DFT results

crystal  space group  system  method  vacuum work function [eV]
CaLaCuAl7  P4mm  (001) surface, ending in half a plane of Ca over Al  r2SCAN meta-GGA  3.30
O4 V1 W1(100) surface  Cmmm  outermost layer O, subsurface VWO2  r2SCAN meta-GGA  4.79
Co1 Fe3(001) surface  P4/mmm  outermost layer FeCo, subsurface 2 Fe  r2SCAN meta-GGA  3.74
Ag1 Mn1 S4 Sn1(011) surface  Imma  outermost layer Sn, subsurface Ag  r2SCAN meta-GGA  4.43
In1 Sc1(101) surface  P4/mmm  -  r²SCAN+rVV10  4.11
Co1 Rh1 Ta1 Zn1(100) surface  I-4m2  4.0 Å film  DFT-LDA  4.55
Ce1 Ge2 Ni2(100) surface  I4/mmm  4.1 Å film  DFT (PBEsol)  4.12
Nb1 Ta2(100) surface  I4/mmm  8.2 Å film  HISS+SOC  3.58
Heusler Pd2HfIn(110) surface  -  -  r2SCAN meta-GGA  4.24
Heusler Ru2MnGa  Fm-3m  (111) surface, ending in half a plane of Ru over Mn  r2SCAN meta-GGA  4.30
Y2Mn3Fe  R-3m  (0001) surface  r2SCAN meta-GGA  2.72
Fe6 Ga6 Sc1(010) surface  Immm  outermost layer Ga, subsurface 6 Fe  r2SCAN meta-GGA  4.72